Cs3K(O2)3 (No. 167) | r²SCAN | unit cell volume (hexagonal axes) 1309 Å³ | number of formula units Z 6
BaPtSn (No. 187) | HSEsol | unit cell volume (Z = 1) 86.07 Å³ | volume per atom 28.69 Å³